Calculated properties

r²SCAN predicts that Ba3Pd3Al (Cmcm) has a N(EF) of 0.61 per eV per atom.
r²SCAN predicts that Ba2PtZn2 (C2/m) has a reflectance (λ = 450 nm) of 39 %, a reflectance (λ = 550 nm) of 51 %, a reflectance (λ = 633 nm) of 58 % and a reflectance (λ = 650 nm) of 58 %.
r²SCAN predicts that NaLiSiF6 (P312) (at 300 K) has an ω at 50% κph accumulation (100 nm grains) of 75 1/cm and an ω at 90% κph accumulation (100 nm grains) of 184 1/cm.
r²SCAN predicts that NbCo7 (Fm-3m) has a CIE 1976 lightness of 82, a CIELAB red-green coordinate a* of 6, a CIELAB b* of -3 and a metric chroma C*ab of 6.
HSE06 + SOC predicts that electron transport in lanthanum dititanate (La2Ti2O7) (Cmc21) has a S at carrier concentration 1e+18 cm⁻³ and T = 600 K of -667 uV/K, a S at carrier concentration 1e+19 cm⁻³ and T = 600 K of -469 uV/K, a S at carrier concentration 1e+20 cm⁻³ and T = 600 K of -275 uV/K and a S at carrier concentration 1e+21 cm⁻³ and T = 600 K of -118 uV/K.
r²SCAN gives NbMn2Rh3 (P-6m2) a bulk modulus B of 179 GPa.
r²SCAN predicts that Cs2RbCoH6 (Fm-3m) has an elastic stiffness constant C11 of 41.2 GPa, an elastic stiffness constant C12 of 15.5 GPa and an elastic stiffness constant C44 of 15.5 GPa.
HSE06 gives SrGe3Te4 (Pm) (lattice fixed to that of BaGe3Te4) an average nearest-neighbor distance of 2.834 Å and a ⟨dNN⟩ (Sr site, 8-fold coordination) of 3.463 Å.